| formula | space group | functional | remark | onset of direct absorption at 1 per μm [eV] | calculated onset above band gap [eV] | onset of direct absorption at 10 per μm [eV] | direct absorption at 589 nm [per μm] | efficiency of an ideal solar cell 0.5 μm thick by direct absorption [%] |
|---|---|---|---|---|---|---|---|---|
| hexagonal NH4MgBr3 | P6_3 | r2SCAN+rVV10 shifted to the HSE06 gap | - | 5.57 | 0.13 | 6.33 | 0.00 | 0.0 |
| orthorhombic LiTmO2 | Pnma | r2SCAN shifted to the HSE06 gap | 4f levels left out | 6.48 | 0.04 | 7.02 | 0.00 | 0.0 |
| monoclinic Rb2PuF7 | C2/c | r2SCAN shifted to the HSE06 gap | - | 3.31 | 0.07 | 4.20 | 0.00 | 1.9 |
| triclinic Ba2InF8 | P-1 | r2SCAN shifted to the HSE06 gap | - | 3.65 | 0.03 | 3.96 | 0.00 | 0.7 |
| orthorhombic K2Ir(NH3)Cl5 | Pnma | r2SCAN shifted to the HSE06 gap | - | 4.02 | 0.47 | 5.84 | 0.00 | 0.1 |
| monoclinic Sr2P6O17 | P2_1 | r2SCAN shifted to the HSE06 gap | - | 8.17 | 0.68 | 9.23 | 0.00 | 0.0 |
| tetragonal CsLi2BaBr5 | P4/mmm | r2SCAN+rVV10 shifted to the HSE06 gap | - | 5.74 | 0.31 | 6.34 | 0.00 | 0.0 |
| monoclinic SrHAsO4 | P2/c | r2SCAN shifted to the HSE06 gap | - | 5.79 | 0.16 | 6.90 | 0.00 | 0.0 |
| tetragonal SbCl3F2 | I-4 | r2SCAN+rVV10 shifted to the HSE06 gap | - | 3.48 | 0.12 | 4.95 | 0.00 | 1.2 |
| rhombohedral KAuBr2 | R-3m | r2SCAN+rVV10 shifted to the HSE06 gap | - | 4.99 | 0.57 | 5.64 | 0.00 | 0.0 |
| monoclinic K2FeCl4 | P2_1 | r2SCAN+U+rVV10 shifted to the HSE06 gap | - | 4.02 | 0.32 | 5.63 | 0.00 | 0.1 |
| SrMnF6 | R-3m | r2SCAN+U shifted to the HSE06 gap | - | 5.55 | 0.37 | 6.20 | 0.00 | 0.0 |